| Compound | Symmetry | Case | Functional | Remark | Result | measured |
|---|---|---|---|---|---|---|
| Mo4Ga2C3 | P-6m2 | (0001) surface | DFT-r2SCAN | - | work function Φ 4.18 eV | - |
| NaCdAs | Pnma | As vacancy, in the growth that favours it most | r²SCAN with HSE06 band edges | - | formation energy for EF in the middle of the band gap 0.99 eV | - |
| Pt4Ru2Sc3Zr3 | I4/mmm | - | WC | - | mean density of states in a window of roughly ±0.4 eV centred on EF 0.637 states/eV per atom | - |
| In2Ni4LaCa2 | C2/m | - | DFT-r2SCAN | - | absorptive part of the interband relative permittivity at 3 eV 8.8; absorptive part of the interband relative permittivity at 5 eV 4.4 | - |
| ordered HfGa0.5Al1.5 | R-3m | - | PET-MAD-S 1.6 (machine-learned potential) | without LO-TO splitting | highest optical phonon frequency at Γ 478 cm-1 | - |
| Hg2Eu | P6/mmm | - | DFT-r2SCAN | - | mean Bader charge on europium atoms 1.33 e; mean Bader charge on mercury atoms -0.67 e | - |
| Bi2MgBaO5 | Immm | - | DFT-r2SCAN | - | harmonic average of the effective mass of holes over crystal directions 0.887 m₀ | - |
| SnIrLa2 | P21/m | 193Ir Mössbauer resonance | DFT-r2SCAN | - | iridium isomer shift referenced to metallic iridium 2.33 mm/s | - |
| ScSbO4 | P2/c | - | DFT-HSE06 | - | computed band gap Eg 4.81 eV | - |
| ZnBe2Se3 | P61 | - | r²SCAN+rVV10 | - | formation enthalpy -0.89 eV per atom | - |
| NbSrNO2 | P4mm | - | DFT-r2SCAN | - | volume 14.0 Å³/atom | - |
| TiCl3 | C2/c | - | r²SCAN+U+rVV10 | - | formation enthalpy -1.90 eV per atom | TiCl3 (phase not stated): formation enthalpy -721.7 kJ/mol (298.15 K) |